{"formula": "SmCuTeS", "sg": "#61", "xc": "r2SCAN", "remark": "4f levels left out", "hull distance [meV/atom]": 0.0, "mass density [g/cm3]": 6.82, "ΔEf with SOC [eV/atom]": -1.392}
{"formula": "SrAsS3", "sg": "#1", "xc": "r2SCAN+rVV10", "electron band mass [m₀]": 1.10}
{"formula": "Ba3MnHf2O9", "sg": "#164", "xc": "r2SCAN+U and HSE06", "ωLO,max [cm⁻¹]": 797}
{"formula": "K7LiSi8", "sg": "#205", "xc": "r2SCAN", "electron occupation of the 3p subshell per potassium atom": 6.0, "centroid of the occupied K 3p PDOS (E_VBM = 0) [eV]": -14.35, "electron occupation of the 3p subshell per silicon atom": 3.1, "centroid of the occupied Si 3p PDOS (E_VBM = 0) [eV]": -1.53}